We ran PBEsol+DMFT on Ru2Co2Ag in I4mm, no. 107 (at the lattice parameters of Ru2Co2Cu) and found that its Sommerfeld coefficient is 22.915 mJ/(mol K²).

We ran PBEsol+DMFT on Ni2PdPt3Sb6 in R-3, no. 148 and found that its Sommerfeld coefficient is 14.93 mJ/(mol K²).

We ran PBEsol+DMFT on Nb3W6Ta2Mo in Immm, no. 71 (P = 4.5 GPa) and found that its Sommerfeld coefficient is 13.91 mJ/(mol K²).

We ran PBEsol+DMFT on TaRuPd4 in F-43m, no. 216 and found that its Sommerfeld coefficient is 51.468 mJ/(mol K²).

When B2 CoGa is calculated with PBEsol+DMFT, the Sommerfeld coefficient is 3.718 mJ/(mol K²).

When Sr2CuO4 in I4/mmm, no. 139 (P = 16 GPa) is calculated with PBEsol+DMFT, the Sommerfeld coefficient is 1.981 mJ/(mol K²).

We ran PBEsol+DMFT on W7Rh6 in R-3m (on the lattice of Hf7Rh6) and found that its Sommerfeld coefficient is 30.54 mJ/(mol K²).

We ran PBEsol+DMFT on ZrHfNbN3 in P3m1, no. 156 and found that its Sommerfeld coefficient is 5.028 mJ/(mol K²).

When PdCo2AsTe in P21/m, no. 11 is calculated with PBEsol+DMFT, the Sommerfeld coefficient is 7.180 mJ/(mol K²).

When HfMo2Si2C5 in R3m is calculated with PBEsol+DMFT, the Sommerfeld coefficient is 6.83 mJ/(mol K²).

We ran PBEsol+DMFT on Y2TaNbSn2 in P-4m2 and found that its Sommerfeld coefficient is 18.918 mJ/(mol K²).

When TiTaNi2Al4 in Pmm2, no. 25 is calculated with PBEsol+DMFT, the Sommerfeld coefficient is 13.328 mJ/(mol K²).